Q: What does r2SCAN give for the (105) surface of AcGe2 (space group I41/amd)?
A: The surface energy σ is 0.6 J m-2.

Task: estimate the r2SCAN result for the RhMg2 (101) surface (space group I4/mmm) (outermost layer Mg, subsurface Rh).
Answer: surface energy σ 1.6 J m-2

Q: What does r2SCAN give for the AuMgLi4 (10-12) surface (space group P3m1)?
A: The surface energy σ is 0.6 J m-2.

Q: What does r2SCAN give for the SnGe4S2Te3 (11-20) surface (space group R3m) (4.1 Å film)?
A: The surface energy σ is 0.2 J m-2.

Q: What does r2SCAN give for the GaSc3N (111) surface (space group Pm-3m) (outermost layer a half layer of N, subsurface Sc3Ga)?
A: The surface energy σ is 1.9 J m-2.

Task: estimate the r2SCAN result for the W3Sr5O14 (111) surface (space group Aea2) (remark: may be polar).
Answer: surface energy σ 1.0 J m-2

Q: What does r2SCAN+rVV10 give for the HgBaS2 (121) surface (space group Pmc21)?
A: The surface energy σ is 0.6 J m-2.

Task: estimate the r2SCAN result for the (021) surface of Sr3In2Ge (space group Cmcm) (ending in In over Sr and In).
Answer: surface energy σ 0.6 J m-2

Q: What does r2SCAN give for the (111) surface of LiAu2Sn (space group Fm-3m)?
A: The surface energy σ is 0.6 J m-2.

Task: estimate the HSE06 result for the V2WO6 (100) surface (space group P42/mnm) (4.6 Å film) (remark: doubtful: it includes the strain energy of another functional's geometry).
Answer: surface energy σ 1.0 J m-2

Q: What does r2SCAN give for the Tc4Ti4Sr7BaO24 (100) surface (space group P4/mmm) (remark: may be polar)?
A: The surface energy σ is 1.7 J m-2.

Q: What does r2SCAN give for the SrVO6P (100) surface (space group P21/c)?
A: The surface energy σ is 0.6 J m-2.

Q: What does r2SCAN+D3(BJ) give for the (100) surface of Hf5C4N (space group C2/m) (9.4 Å film) (remark: doubtful: it includes the strain energy of another functional's geometry)?
A: The surface energy σ is 4.6 J m-2.

Q: What does PET-OMat-S (machine-learned potential) give for the AgPdPt2Mg4 (11-20) surface (space group R-3m) (11.2 Å film)?
A: The surface energy σ is 1.0 J m-2.

Q: What does PBEsol give for the (11-20) surface of NaLaSe2 (space group R-3m) (13.0 Å film)?
A: The surface energy σ is 0.7 J m-2.

Q: What does r2SCAN give for the RuTcY (011) surface (space group Cmcm)?
A: The surface energy σ is 2.0 J m-2.